First-principles data

When Pd5Ge in C2/m is calculated with r²SCAN, the average QTAIM charge of Pd is -0.12 e and the average QTAIM charge of Ge is 0.58 e.
We ran r2SCAN+rVV10 on ordered Y2Se0.5S2.5 in Immm and found that its average QTAIM charge of Y is 2.03 e, its average QTAIM charge of Se is -1.34 e and its average QTAIM charge of S is -1.36 e.
We ran r²SCAN on Cs2SrTe2O6 in R-3m and found that its average QTAIM charge of Cs is 0.88 e, its average QTAIM charge of Sr is 1.65 e, its average QTAIM charge of Te is 2.14 e and its average QTAIM charge of O is -1.28 e.
When CrInScF6 in C2 is calculated with r2SCAN+U, the average QTAIM charge of Sc is 2.24 e, the average QTAIM charge of In is 0.98 e, the average QTAIM charge of Cr is 1.59 e and the average QTAIM charge of F is -0.80 e.
We ran r²SCAN on AuSn3P2 in I4/mmm and found that its average QTAIM charge of Au is -0.80 e, its average QTAIM charge of Sn is 0.87 e and its average QTAIM charge of P is -0.91 e.
We ran r²SCAN on Sn2Au8Ca in Immm and found that its average QTAIM charge of Ca is 1.48 e, its average QTAIM charge of Au is -0.38 e and its average QTAIM charge of Sn is 0.78 e.
We ran r²SCAN on BiCmV2O8 in I-4m2 and found that its average QTAIM charge of Bi is 2.16 e, its average Bader charge of Cm is 2.24 e, its average QTAIM charge of V is 2.26 e and its average QTAIM charge of O is -1.11 e.
When Ga2CuIr3Mg3 in P-62m is calculated with r²SCAN, the average QTAIM charge of Mg is 1.61 e, the average QTAIM charge of Ir is -1.54 e, the average QTAIM charge of Cu is -0.83 e and the average QTAIM charge of Ga is 0.31 e.